Computed values

Crystal  Space group  Functional  Result
Cs2AgF  R-3m, rhombohedral  r2SCAN  conventional cell volume (hexagonal axes, Z = 3) 447.8 Å³; volume per atom 37.32 Å³
CaSr2RhO5  Immm, orthorhombic  PET-MAD-S 1.6 (machine-learned potential)  conventional cell volume 255.3 Å³; number of atoms in the cell 18; volume per atom 14.18 Å³
Fe3Pt4Ni2  C2/m, monoclinic  SevenNet-0 (machine-learned potential)  conventional cell volume 239.9 Å³; number of atoms in the cell 18; volume per atom 13.33 Å³
Y2Mn2Ga2Ge  C2/m, monoclinic  PET-OMat-S (machine-learned potential)  conventional cell volume (14 atoms) 274.1 Å³; volume per atom 19.58 Å³
GaB2N2P  I-4m2, tetragonal  PBEsol  conventional cell volume 114.5 Å³; number of atoms in the cell 12; volume per atom 9.546 Å³
In2GeS  R-3m, rhombohedral  HSE06  conventional cell volume (hexagonal axes, Z = 3) 270.8 Å³
Ba3Sc4O9  R-3m, rhombohedral  r2SCAN  conventional cell volume (hexagonal axes) 690.7 Å³; number of atoms in the cell 48
K3PdH5  P4/mbm, tetragonal  r2SCAN  conventional cell volume (18 atoms) 312.5 Å³